## LuSc7Te [P-6]
r2SCAN results
unit-cell volume (9 atoms): 223.8 Å³
volume per atom: 24.86 Å³